Simulation summary

MgBeTe2 [I-42d, No. 122] | PBE0 | unit cell volume: 439.8 Å³ | number of atoms in the cell: 16
Ca3YbSb3 [Cc, No. 9] | r2SCAN+rVV10 | conventional cell volume: 821.5 Å³ | number of formula units Z: 4
LaBiO2Te [P2_1/m, No. 11] | optPBE-vdW | volume of the unit cell (10 atoms): 238.0 Å³
La2ThBi3 [Immm, No. 71] | r2SCAN+rVV10 | unit cell volume (12 atoms): 423.4 Å³
Ba2Co6Pt3O14 [R-3m] | r2SCAN+U | volume of the unit cell (hexagonal axes): 934.5 Å³ | number of formula units Z: 3 | volume per atom: 12.46 Å³
Ni6CuAgIn4 [I4/mmm] | AM05 | unit cell volume: 334.7 Å³ | number of atoms in the cell: 24
V2AlB6 [P6/mmm, No. 191] | PBE | unit cell volume (9 atoms): 71.91 Å³
Cs3ICl2 [P4/mmm, No. 123] | r2SCAN+rVV10 | conventional cell volume: 228.6 Å³ | number of formula units Z: 1 | volume per atom: 38.10 Å³
MgTe [R3m, No. 160] | r2SCAN+D4 | unit cell volume (hexagonal axes, 18 atoms): 601.8 Å³
EuPt2In [Cmc21] | PBE | cell volume V (16 atoms): 343.2 Å³ | volume per atom: 21.45 Å³
B20 RuGe | r2SCAN | cell volume V (8 atoms): 115.1 Å³ | volume per atom: 14.39 Å³
Hf4S6SeTe [P3m1, No. 156] | rev-vdW-DF2 | unit cell volume: 278.4 Å³ | number of atoms in the cell: 12
Hf5Ru [P4/mmm] | SevenNet-0 (machine-learned potential) | unit cell volume: 123.6 Å³ | number of formula units Z: 1
ilmenite-type MgGeO3 [R-3, No. 148] | PBEsol | unit cell volume (hexagonal axes, Z = 6): 293.3 Å³ | volume per atom: 9.778 Å³
BaAg2SiTe4 [I-42m, No. 121] | HSEsol | cell volume (Z = 2): 497.1 Å³ | volume per atom: 31.07 Å³
Sn2ZrTiO6 [Amm2, No. 38] | SevenNet-0 (machine-learned potential) | unit cell volume: 288.5 Å³ | number of formula units Z: 2
TiZnSn [P6_3/mmc, No. 194] | r2SCAN | conventional cell volume (Z = 2): 107.3 Å³
GeSe2 [P4_12_12, No. 92] | r2SCAN | conventional cell volume (Z = 4): 334.8 Å³
Tl3SbAs2Te6 [C2/m] | SevenNet-l3i5 (machine-learned potential) | volume of the conventional unit cell: 784.8 Å³ | number of formula units Z: 2
FeRuCo3Ni3 [P-4m2, No. 115] | PBE | unit cell volume (8 atoms): 91.40 Å³
InGa2N3 [P3m1, No. 156] | PET-MAD-S 1.6 (machine-learned potential) | volume of the unit cell (6 atoms): 76.48 Å³
Nb3C2 [P4/mbm, No. 127] | HSE06 | conventional cell volume: 119.1 Å³ | number of atoms in the cell: 10
SiO2 [I4_1/amd, No. 141] | PBEsol | unit cell volume: 103.8 Å³ | number of atoms in the cell: 12
TlSbSn2O6 [Amm2] | PET-OMat-S (machine-learned potential) | volume of the unit cell (Z = 2): 287.6 Å³
Ti12Al3InN4 [Im-3m] | MACE-MPA-0 (machine-learned potential) | unit cell volume (40 atoms): 570.7 Å³
SrV2O6 [Pbcn] | r2SCAN | conventional cell volume: 443.9 Å³ | number of atoms in the cell: 36
KCuTe [P-6m2, No. 187] | SevenNet-l3i5 (machine-learned potential) | cell volume V: 89.39 Å³ | number of formula units Z: 1
CsRbThGeS4 [P2/m, No. 10] | PBEsol | unit cell volume: 226.2 Å³ | number of atoms in the cell: 8
ordered AlAs0.125P0.875 [P3m1, No. 156] | GFN1-xTB (tight binding) | unit cell volume: 343.2 Å³ | number of atoms in the cell: 16
Sm6TaO12 [R-3, No. 148] | r2SCAN | cell volume (hexagonal axes): 814.1 Å³ | number of atoms in the cell: 57
Ba5Ta2Sb2O15 [P-3m1, No. 164] | r2SCAN | unit cell volume: 344.9 Å³ | number of atoms in the cell: 24
PdIn2Te3 [R-3m] | r2SCAN | cell volume (hexagonal axes, Z = 3): 489.6 Å³